First-principles data

Within LDA, orthorhombic Fe2Pt3 in Fdd2 is found to have a magnetic moment of 7.16 μB/formula unit. HfGeS in P4/nmm was studied in r²SCAN+rVV10, where its magnetic moment equals 0.00 μB/formula unit. Within r²SCAN, hexagonal Sr3CrN3 in P6_3/m is found to have a magnetic moment of 0.00 μB/formula unit. Within r²SCAN+D4, trigonal PtTeS in P3m1 is found to have a magnetic moment of 0.00 μB/formula unit. Within r²SCAN, SrMg2AlN3 in Pnnm is found to have a magnetic moment of 0.00 μB/formula unit. Within PBE, orthorhombic TiPd martensite is found to have a magnetic moment of 0.00 μB/formula unit. Within r²SCAN, VMo7 in P4/mmm is found to have a magnetic moment of 0.00 μB/formula unit. orthorhombic Na3H(OH)2 in Imm2 was studied in r²SCAN, where its magnetic moment equals 0.00 μB/formula unit.